CaHfRh2 in P4/mmm was studied in r²SCAN, where its interband ε2 (3 eV) equals 7.8 and its interband ε2 (5 eV) equals 11.